IrRhSn intermetallic (Pnma, No. 62)
functional: r2SCAN
unit cell volume (12 atoms): 190.4 Å³

MgV2S4 (magnesium vanadium sulfide) (Fd-3m, No. 227)
functional: PBEsol
cell volume (Z = 8): 1037 Å³

PtC (P312)
functional: r2SCAN+rVV10
cell volume: 592.3 Å³
number of atoms in the cell: 48

MoTcBr7 (P21/m)
functional: r2SCAN+rVV10
cell volume (36 atoms): 1034 Å³
volume per atom: 28.71 Å³